DFT results

compound	space group	theory	result
GdLu$_2$Al$_5$O$_{12}$	I4$_1$22	r2SCAN+rVV10	unit cell volume (Z = 8) 1702 Å³
Ba$_3$Al$_4$Ge$_4$	Immm	r2SCAN	cell volume 558.6 Å³; number of formula units Z 2
Pt$_5$Cu	Cmmm	SevenNet-l3i5 (machine-learned potential)	conventional cell volume (Z = 2) 181.6 Å³; volume per atom 15.13 Å³
NiZrSnSe3	Cmcm	r2SCAN+rVV10	conventional cell volume 529.0 Å³; number of formula units Z 4; volume per atom 22.04 Å³
MgScCo$_4$	F$\bar{4}$3m	r2SCAN	unit cell volume 323.0 Å³; number of formula units Z 4
TiPt$_5$Si	P4/mmm	r2SCAN	unit cell volume (7 atoms) 106.5 Å³
AgSn$_2$Te$_3$	Immm	HSE06	cell volume (12 atoms) 348.0 Å³
Sn$_2$SiGeO$_8$	Pmma	r2SCAN	unit cell volume 247.2 Å³; number of formula units Z 2
Ba$_2$As$_3$P$_3$	Cm	r2SCAN	unit cell volume 427.8 Å³; number of formula units Z 2; volume per atom 26.74 Å³
Cu$_2$Al$_3$	I4/mmm	EAM (force field)	cell volume V 130.9 Å³; number of formula units Z 2
Mn2Al3Si3O11(OH)3	P21/m	PBE+U	unit-cell volume 472.5 Å³; number of formula units Z 2; volume per atom 9.450 Å³
cubic InN	-	PET-OMAD-S (machine-learned potential)	cell volume V (Z = 4) 124.3 Å³; volume per atom 15.54 Å³
Ba$_2$CaWO$_6$	Fm$\bar{3}$m	r2SCAN	conventional cell volume (40 atoms) 593.7 Å³
CuInS$_2$	P3m1	r2SCAN	unit cell volume (4 atoms) 77.28 Å³
Mg$_3$HfPd$_4$	Im$\bar{3}$m	PBEsol	volume of the conventional unit cell 259.0 Å³; number of formula units Z 2
SnAgAuInBi	P3m1	r2SCAN	unit-cell volume 286.3 Å³; number of formula units Z 2; volume per atom 28.63 Å³
HgS	P6$_3$mc	CHGNet 0.3.0 (machine-learned potential)	volume of the conventional unit cell 216.0 Å³; number of atoms in the cell 8
KPb$_2$F$_5$	I4/mmm	vdW-DF3-opt2	unit-cell volume 283.8 Å³; number of atoms in the cell 16; volume per atom 17.74 Å³
CoAl$_4$	R$\bar{3}$m	SevenNet-l3i5 (machine-learned potential)	unit cell volume (hexagonal axes) 224.7 Å³; number of formula units Z 3
MgAl2O4 spinel	Fd-3m	LDA	unit cell volume (56 atoms) 516.3 Å³
BaCaAl$_7$Ga	P2	PBE	unit cell volume 225.7 Å³; number of formula units Z 1
Nb6V5Ni	Immm	HSE06	unit cell volume 367.5 Å³; number of atoms in the cell 24
VCoSb	Pmm2	r2SCAN	unit cell volume 195.8 Å³; number of atoms in the cell 12
Na$_2$ZnGeCl$_6$	R3	PBEsol	cell volume V (hexagonal axes, 30 atoms) 767.7 Å³; volume per atom 25.59 Å³